* Sc<sub>3</sub>MgN (Pm-3m): r2SCAN conventional cell volume (5 atoms) 91.85 Å³
* CaTlInPbBr<sub>6</sub> (R3): PBEsol conventional cell volume (hexagonal axes) 1069 Å³, number of atoms in the cell 30
* W<sub>3</sub>Mo (Cmmm): r2SCAN+rVV10 conventional cell volume 125.9 Å³, number of atoms in the cell 8
* Ga<sub>6</sub>P<sub>5</sub>Sb (P3m1): TPSS conventional cell volume (Z = 1) 263.4 Å³
* ZrSn(BO3)2 (R-3): r2SCAN conventional cell volume (hexagonal axes) 364.8 Å³, number of atoms in the cell 30, volume per atom 12.16 Å³
* KScSn2O6 (Amm2): SevenNet-0+D3(BJ) (machine-learned potential) conventional cell volume (20 atoms) 269.7 Å³
* ZrAu<sub>2</sub> (I4/mmm): r2SCAN conventional cell volume (Z = 2) 112.6 Å³
* SbTl<sub>3</sub> (Pm-3m): PBEsol+U conventional cell volume (4 atoms) 114.5 Å³, volume per atom 28.62 Å³
* Pb<sub>5</sub>Zr<sub>2</sub>Ti<sub>3</sub>O<sub>15</sub> (PZT 40/60) (Cmm2): HSE06 conventional cell volume (50 atoms) 685.0 Å³, volume per atom 13.70 Å³
* ScHfIrPtSb<sub>2</sub> (Pmm2): r2SCAN+rVV10 conventional cell volume (Z = 7) 877.0 Å³
* PbCd(BO<sub>3</sub>)<sub>2</sub> (R-3): r2SCAN+rVV10 conventional cell volume (hexagonal axes) 335.4 Å³, number of formula units Z 3, volume per atom 11.18 Å³
* LuInN2 (P4/mmm): WC conventional cell volume (4 atoms) 51.34 Å³, volume per atom 12.83 Å³
* Mg<sub>2</sub>Al<sub>4</sub>Si<sub>5</sub>O<sub>18</sub> (Cccm): r2SCAN conventional cell volume 1557 Å³, number of formula units Z 4, volume per atom 13.42 Å³
* Li<sub>3</sub>MgZn<sub>2</sub>Sb<sub>3</sub> (Imm2): HSE06 conventional cell volume 403.7 Å³, number of formula units Z 2
* Y<sub>6</sub>O<sub>5</sub>F<sub>8</sub> (C222): r2SCAN conventional cell volume (38 atoms) 514.9 Å³
* Mn<sub>3</sub>Fe<sub>5</sub> (Pmm2): MACE-MPA-0 (machine-learned potential) conventional cell volume (8 atoms) 83.79 Å³, volume per atom 10.47 Å³